2H-MoSe2, Fe replacing Mo (FeMo) by HSE06 (remark: The perfect crystal gains by a distortion that a defect or a carrier set off in another calculation, so it is probably unstable at 0 K, and these numbers are for the undistorted form) => (+/0) thermodynamic transition level above the valence band edge 0.26 eV, (+/0) thermodynamic transition level below the conduction band edge 1.22 eV, (0/−) thermodynamic transition level above the valence band edge 0.81 eV, (0/−) thermodynamic transition level below the conduction band edge 0.67 eV, (−/2−) thermodynamic transition level above the valence band edge 0.99 eV, (−/2−) thermodynamic transition level below the conduction band edge 0.49 eV
RbLi2AsCl6 [#148] by PBEsol => min. optical phonon freq. at Γ (imag. as negative) 47.22 1/cm